First-principles data

The (1 0 0) facet of half-Heusler YPdBi (F-43m) was studied in DFT-r2SCAN (remark: on (100), S next to Pd and Y, H to Pd, at a higher saddle than the lowest, with the bond at 1.79 Å), where its transition-state energy E_TS for dissociative adsorption of H2S (r²SCAN) equals -0.559 eV.